La2SnTe (lanthanum tin telluride) (C2/c) | DFT-r2SCAN | unit cell volume (Z = 8): 1135 Å³ | volume per atom: 35.47 Å³
Cd2Hg3Zn3Se8 (cadmium mercury zinc selenide) (P3m1) | r2SCAN+rVV10 | unit cell volume: 420.4 Å³ | number of formula units Z: 1
In2Ti2O7 (indium titanium oxide) (C2/m) | SevenNet-0 (machine-learned potential) | unit cell volume (22 atoms): 311.9 Å³ | volume per atom: 14.18 Å³
intermetallic ZrAuTl (F-43m) | SCAN | unit cell volume (12 atoms): 270.0 Å³ | volume per atom: 22.50 Å³
RhSbSe (P213) | DFT-r2SCAN | unit cell volume: 241.2 Å³ | number of formula units Z: 4
BP (P-6m2) | DFT-r2SCAN | unit cell volume (Z = 2): 69.28 Å³
ZrHfSiGe (Pmm2) | DFT-PBE | unit cell volume: 149.7 Å³ | number of formula units Z: 2
CsKCa2As2 (cesium potassium calcium arsenide) (Pmmm) | DFT-PBEsol | unit cell volume: 224.1 Å³ | number of atoms in the cell: 6
Mg2HgZn3O6 (P3m1) | DFT-HSE06 | unit cell volume: 151.9 Å³ | number of formula units Z: 1
intermetallic PtAlIn (P4/nmm) | DFT-HSE06 | unit cell volume: 116.7 Å³ | number of formula units Z: 2
intermetallic BaAu2Sn2 (P4/nmm) | DFT-r2SCAN | unit cell volume: 263.5 Å³ | number of atoms in the cell: 10
ScAlO3 (scandium aluminum oxide) (R3c) | DFT-PBEsol | unit cell volume (hexagonal axes, 30 atoms): 294.2 Å³
KNp2Br6 (potassium neptunium bromide) (C2/m) | r2SCAN+rVV10 | unit cell volume (18 atoms): 667.4 Å³ | volume per atom: 37.08 Å³
Mo4S3Se4Te (Pm) | GFN1-xTB (tight binding) (remark: doubtful: it relaxed to a cell whose proportions differ from the given one's by over 8%) | unit cell volume (12 atoms): 229.6 Å³
intermetallic TiPd2Zn (P4/mmm) | PET-OMAD-S (machine-learned potential) | unit cell volume: 58.31 Å³ | number of atoms in the cell: 4
intermetallic Ca3Cu6Sn5 (Immm) | r2SCAN+rVV10 | unit cell volume: 547.1 Å³ | number of atoms in the cell: 28 | volume per atom: 19.54 Å³
LiPd (P-6m2) | CHGNet 0.3.0 (machine-learned potential) | unit cell volume (Z = 1): 28.04 Å³ | volume per atom: 14.02 Å³
Pt4Sb (platinum antimonide) (I4/m) | DFT-PBEsol | unit cell volume (10 atoms): 161.7 Å³
Ta3NbSeS11 (Pm) | rev-vdW-DF2 | unit cell volume (16 atoms): 301.7 Å³
Al4P3As (Amm2) | GFN1-xTB (tight binding) | unit cell volume: 686.2 Å³ | number of atoms in the cell: 32
CuAlSi2As4 (I-4) | DFT-r2SCAN | unit cell volume: 336.6 Å³ | number of formula units Z: 2
Ba2ZrTiO6 (barium zirconium titanium oxide) (Fm-3m) | BLYP | unit cell volume: 578.6 Å³ | number of atoms in the cell: 40
In2AsN (P4/mmm) | LAK | unit cell volume: 75.60 Å³ | number of atoms in the cell: 4
ZrS2 (zirconium sulfide) (R-3m) | vdW-DF-C09 | unit cell volume (hexagonal axes): 201.2 Å³ | number of atoms in the cell: 9
α2-Ti3Al | PET-MAD-S 1.6 (machine-learned potential) | unit cell volume: 133.3 Å³ | number of atoms in the cell: 8
B19 MoIr | PET-OMAD-S (machine-learned potential) | unit cell volume: 58.10 Å³ | number of atoms in the cell: 4
Sb2Te3 (R3m) | rev-vdW-DF2 | unit cell volume (hexagonal axes): 499.2 Å³ | number of formula units Z: 3
CrReB (chromium rhenium boride) (Cmc21) | DFT-r2SCAN | unit cell volume: 250.1 Å³ | number of atoms in the cell: 24
Y2InAlS6 (yttrium indium aluminum sulfide) (R3) | TM | unit cell volume (hexagonal axes): 660.2 Å³ | number of atoms in the cell: 30
GeSi2N4 (I-42d) | DFT-PBE | unit cell volume (28 atoms): 292.4 Å³
Cd3Hg2S3Se2 (C2) | Stillinger-Weber (force field) | unit cell volume (20 atoms): 521.3 Å³
In2GaAl3N6 (indium gallium aluminum nitride) (P3m1) | DFT-r2SCAN | unit cell volume: 146.7 Å³ | number of formula units Z: 1